DFT results

formula	symmetry	method	main EELS peak energy (TDDFT) [eV]
RhIr4	I4/m	time-dependent r²SCAN	33.9